Calculated properties

| formula | symmetry | functional | result |
|---|---|---|---|
| monoclinic AsCCs₂MnO₇ | P2₁/m | r2SCAN+U | magnitude of CQ(As) 77.7 MHz; As NQR frequency ν_NQR (highest line) 40.1 MHz |
| hexagonal Cl₃La₃NpO₆ | P6₃/m | r2SCAN+U | magnitude of the spin contribution to the neptunium magnetic moment in the presence of SOC 0.99 μ_B |